compound; symmetry; functional; remark; result
ScAg3Hg2; C2/m, no. 12; r2SCAN; -; magnetic moment per formula unit 0.00 μB
FeRh4Si2; R-3m, no. 166; vdW-DF-C09; -; net moment 4.02 μB/formula unit
Ni3CdGe4S8; Pm, no. 6; r2SCAN; "doubtful; another spin order may be lower"; magnetic moment 1.82 μB per formula unit
CsCoCl3; P63/mmc, no. 194; HSE03; other calculations of this phase find no net moment; total magnetic moment 3.0 μB per formula unit
spinel GeFe2O4; -; PBE; other calculations of this phase find no net moment; net moment 8.00 μB per formula unit
Ag5AlS4; Ama2, no. 40; r2SCAN+rVV10; -; magnetic moment 0.00 μB/formula unit
CsTiP2O7; P21/c, no. 14; r2SCAN+U; -; net moment 1.00 μB per formula unit
ZrV3S8; P-3m1, no. 164; LDA; -; total magnetic moment 0.00 μB/formula unit
Zr2VCo; Pnma; r2SCAN; -; net moment 0.00 μB/formula unit
BaAg; P63/mmc, no. 194; r2SCAN+rVV10; -; total spin moment 0.00 μB per formula unit
Ce4CIBr4; C2/m, no. 12; r2SCAN+U; -; magnetic moment 1.8 μB/formula unit
ThSnI6; P-31c, no. 163; r2SCAN+rVV10; -; magnetic moment 0.00 μB per formula unit